Computed values

According to r²SCAN, V4Rh3Ir intermetallic [Pmc2_1, #26] has an energy above the hull (EAH) of 5 meV atom⁻¹, an E_coh of 5.76 eV/atom, an electronic density of states at the Fermi level N(E_F) of 0.43 per eV per atom, a bare Sommerfeld coefficient of 8.08 mJ/(mol K²), a density of 10.86 g/cm³ and a ΔH_f (incl. SOC) of -0.488 eV/atom.
At the r²SCAN level, Ni3Rh2 [I4/mmm] shows an energy above the hull (EAH) of 31 meV atom⁻¹, an E_coh of 4.94 eV/atom, an electronic density of states at the Fermi level N(E_F) of 0.91 per eV per atom, a bare Sommerfeld coefficient of 10.70 mJ/(mol K²) and a density of 10.48 g/cm³.
At the r²SCAN level, Pt9In2Bi intermetallic [P4/mmm, #123] shows an energy above the hull (EAH) of 20 meV atom⁻¹, an E_coh of 5.17 eV/atom, an electronic density of states at the Fermi level N(E_F) of 0.48 per eV per atom, a bare Sommerfeld coefficient of 13.6 mJ/(mol K²), a density of 18.27 g/cm³ and a ΔH_f (incl. SOC) of -0.257 eV/atom.
According to r2SCAN+rVV10, C8H10BrNO [P-1, #2] has a constant-volume heat capacity at 50 K of 48 J/(mol K), a constant-volume heat capacity at 100 K of 88 J/(mol K), a constant-volume heat capacity at 200 K of 143 J/(mol K), a constant-volume heat capacity at 298 K of 191 J/(mol K), a constant-volume heat capacity at 600 K of 313 J/(mol K) and a constant-volume heat capacity at 1000 K of 399 J/(mol K).
According to r²SCAN, Ba5AgIn4 intermetallic [P4/mmm, #123] has an energy above the hull (EAH) of 59 meV atom⁻¹, an E_coh of 2.72 eV/atom, an electronic density of states at the Fermi level N(E_F) of 0.67 per eV per atom, a bare Sommerfeld coefficient of 15.7 mJ/(mol K²) and a density of 5.50 g/cm³.
At the r2SCAN+U level, tantalum vanadium oxide (TaVO4) [I4_1md, #109] shows a S_vib(50 K) of 6.0 J/(mol K), a S_vib(100 K) of 23.4 J/(mol K), a S_vib(200 K) of 67.2 J/(mol K), a S_vib(298 K) of 107.4 J/(mol K), a S_vib(600 K) of 196.2 J/(mol K) and a S_vib(1000 K) of 268.8 J/(mol K).
According to PBEsol+DMFT, Ba3CaRu2S9 [P-3m1] has a Sommerfeld constant of 30.77 mJ/(mol K²).
According to PBEsol+DMFT, RuPtAl2 intermetallic [P4/mmm, #123] has a Sommerfeld constant of 1.464 mJ/(mol K²).
According to r²SCAN, La2RhGa10 intermetallic [I4/mmm, #139] has an energy above the hull (EAH) of 0.0 meV atom⁻¹, an E_coh of 3.82 eV/atom, an electronic density of states at the Fermi level N(E_F) of 0.29 per eV per atom, a bare Sommerfeld coefficient of 8.8 mJ/(mol K²) and a density of 7.11 g/cm³.
According to r²SCAN, Pu(BH4)2 [R-3m] has a S_vib(50 K) of 18 J/(mol K), a S_vib(100 K) of 40 J/(mol K), a S_vib(200 K) of 85 J/(mol K), a S_vib(298 K) of 124 J/(mol K), a S_vib(600 K) of 223 J/(mol K) and a S_vib(1000 K) of 323 J/(mol K).
According to r²SCAN, V2Fe3Al intermetallic [P4/mmm, #123] has an energy above the hull (EAH) of 84 meV atom⁻¹, an E_coh of 4.62 eV/atom, an electronic density of states at the Fermi level N(E_F) of 0.65 per eV per atom, a bare Sommerfeld coefficient of 9.24 mJ/(mol K²) and a density of 6.97 g/cm³.
According to r²SCAN, yttrium osmium boride (YOsB4) [Pbam, #55] has an energy above the hull (EAH) of 0.0 meV atom⁻¹, an E_coh of 6.80 eV/atom, an electronic density of states at the Fermi level N(E_F) of 0.14 per eV per atom, a bare Sommerfeld coefficient of 1.92 mJ/(mol K²), a density of 8.74 g/cm³ and a ΔH_f (incl. SOC) of -0.626 eV/atom.